DFT results

- CuScZrS4 (Imma): DFT-r2SCAN shortest Cu–S distance 2.30 Å, shortest Zr–S distance 2.56 Å, shortest Sc–S distance 2.57 Å
- Cu1 Fe1 Pd4 (Cmmm): DFT-r2SCAN shortest Pd–Cu distance 2.59 Å, shortest Fe–Pd distance 2.60 Å